When YFeO3 (P63cm) is calculated with r2SCAN+U shifted to the HSE06 gap, the lowest photon energy with direct absorption coefficient α_dir ≥ 1 μm⁻¹ is 3.06 eV, the calculated offset of the absorption onset above the band gap is 0.01 eV, the lowest photon energy with direct absorption coefficient α_dir ≥ 10 μm⁻¹ is 3.14 eV, the direct optical absorption coefficient α at λ = 589 nm is 0.00 per μm and the ideal solar conversion efficiency of a 0.5 micron thick PV cell without phonon-assisted absorption is 3.8 %. We ran r2SCAN shifted to the HSE06 gap on monoclinic VGa2AgO6 (C2/c, monoclinic) and found that its lowest photon energy with direct absorption coefficient α_dir ≥ 1 μm⁻¹ is 3.76 eV, its calculated offset of the absorption onset above the band gap is 0.01 eV, its lowest photon energy with direct absorption coefficient α_dir ≥ 10 μm⁻¹ is 3.93 eV, its direct optical absorption coefficient α at λ = 589 nm is 0.00 per μm and its ideal solar conversion efficiency of a 0.5 micron thick PV cell without phonon-assisted absorption is 0.4 %. When niahite (NH4MnPO4·H2O) is calculated with r2SCAN+U+rVV10 shifted to the HSE06 gap, the lowest photon energy with direct absorption coefficient α_dir ≥ 1 μm⁻¹ is 6.33 eV, the calculated offset of the absorption onset above the band gap is 1.39 eV, the lowest photon energy with direct absorption coefficient α_dir ≥ 10 μm⁻¹ is 7.71 eV, the direct optical absorption coefficient α at λ = 589 nm is 0.00 per μm and the ideal solar conversion efficiency of a 0.5 micron thick PV cell without phonon-assisted absorption is 0.0 %. We ran r2SCAN+rVV10 shifted to the HSE06 gap on triclinic C4H10K2O12P4Zn2 (P-1, triclinic) and found that its lowest photon energy with direct absorption coefficient α_dir ≥ 1 μm⁻¹ is 7.11 eV, its calculated offset of the absorption onset above the band gap is 0.40 eV, its lowest photon energy with direct absorption coefficient α_dir ≥ 10 μm⁻¹ is 7.71 eV, its direct optical absorption coefficient α at λ = 589 nm is 0.00 per μm and its ideal solar conversion efficiency of a 0.5 micron thick PV cell without phonon-assisted absorption is 0.0 %. When orthorhombic PbRbClF2 (Cmcm, orthorhombic) is calculated with r2SCAN shifted to the HSE06 gap with spin–orbit coupling, the lowest photon energy with direct absorption coefficient α_dir ≥ 1 μm⁻¹ is 5.11 eV, the calculated offset of the absorption onset above the band gap is 0.07 eV, the lowest photon energy with direct absorption coefficient α_dir ≥ 10 μm⁻¹ is 5.30 eV, the direct optical absorption coefficient α at λ = 589 nm is 0.00 per μm and the ideal solar conversion efficiency of a 0.5 micron thick PV cell without phonon-assisted absorption is 0.0 %. We ran r2SCAN shifted to the HSE06 gap on tetragonal ordered Rb0.5K1.5O (P-4m2, tetragonal) and found that its lowest photon energy with direct absorption coefficient α_dir ≥ 1 μm⁻¹ is 3.56 eV, its calculated offset of the absorption onset above the band gap is 0.64 eV, its lowest photon energy with direct absorption coefficient α_dir ≥ 10 μm⁻¹ is 4.01 eV, its direct optical absorption coefficient α at λ = 589 nm is 0.00 per μm and its ideal solar conversion efficiency of a 0.5 micron thick PV cell without phonon-assisted absorption is 0.9 %. When monoclinic Au2Na2P2S6 (C2, monoclinic) is calculated with r2SCAN shifted to the HSE06 gap, the lowest photon energy with direct absorption coefficient α_dir ≥ 1 μm⁻¹ is 2.81 eV, the calculated offset of the absorption onset above the band gap is 0.10 eV, the lowest photon energy with direct absorption coefficient α_dir ≥ 10 μm⁻¹ is 3.22 eV, the direct optical absorption coefficient α at λ = 589 nm is 0.00 per μm and the ideal solar conversion efficiency of a 0.5 micron thick PV cell without phonon-assisted absorption is 6.6 %. When monoclinic CrLaSbO6 (Cc, monoclinic) is calculated with r2SCAN+U shifted to the HSE06 gap, the lowest photon energy with direct absorption coefficient α_dir ≥ 1 μm⁻¹ is 2.90 eV, the calculated offset of the absorption onset above the band gap is 0.10 eV, the lowest photon energy with direct absorption coefficient α_dir ≥ 10 μm⁻¹ is 3.82 eV, the direct optical absorption coefficient α at λ = 589 nm is 0.00 per μm and the ideal solar conversion efficiency of a 0.5 micron thick PV cell without phonon-assisted absorption is 4.1 %.